Computed values

PBEsol+DMFT gives Ni2Ge in P63/mmc a linear specific heat coefficient γ of 5.460 mJ/(mol K²).
r2SCAN gives Hf3Zr3FeBi2 in P-62m an energy above the ground-state hull of 0.0 meV atom⁻¹, an E_coh per atom of 5.36 eV per atom, a Fermi-level density of states of 0.52 per eV per atom, a γ_bare of 11.07 mJ/(mol K²), a volumetric mass density of 10.81 g/cm^3 and a DFT+SOC formation energy of -0.300 eV per atom.
r2SCAN+rVV10, harmonic, at constant volume gives Pd4SbAs in Cmc21 an isochoric heat capacity at 298 K from r2SCAN harmonic lattice dynamics of 144.0 J/(mol K).
r2SCAN gives Cu2Si2As3P in C2 an energy above the ground-state hull of 51 meV atom⁻¹, an E_coh per atom of 3.72 eV per atom, a Fermi-level density of states of 0.51 per eV per atom, a γ_bare of 9.52 mJ/(mol K²) and a volumetric mass density of 4.65 g/cm^3.